r2SCAN+rVV10 gives CsRb₃Ag₂P₂ (Pm) a hole mass (at 4° from a) of 2.0 m_e, a hole mass (at 4° from the normal to the ab plane) of 3.1 m_e and a hole mass (along b) of 4.2 m_e.
r2SCAN+U gives KNiVO₄·H₂O (Pmn2₁) a hole mass (along a) of 3.7 m_e and a hole mass (along c) of 10 m_e.
r2SCAN+U gives LiVP₂O₇ (P2₁) a hole mass (at 3° from a) of 6.3 m_e, a hole mass (along b) of 14 m_e and a hole mass (at 3° from the normal to the ab plane) of 21 m_e.
DFT (r2SCAN) gives Zn₃(BO₃)₂ (P-1) a hole mass (at 10° from [01−1]) of 2.3 m_e, a hole mass (at 22° from the normal to the bc plane) of 3.1 m_e and a hole mass (at 15° from [111]) of 14 m_e.
r2SCAN+U gives Na2MgMnCl6 (R3) a hole mass (in the ab plane) of 31 m_e.
r2SCAN+U gives BeCr2PaO6 (P1) a hole mass (at 18° from the normal to the bc plane) of 2.8 m_e and a hole mass (at 17° from [011]) of 20 m_e.
r2SCAN+rVV10 predicts that YPoBr (Pmmn) has a hole mass (along a) of 0.20 m_e, a hole mass (along b) of 0.51 m_e and a hole mass (along c) of 8.2 m_e.
DFT (r2SCAN) gives monoclinic ErP₅O₁₄ a hole mass (along c) of 3.8 m_e, a hole mass (along a) of 11 m_e and a hole mass (along b) of 15 m_e.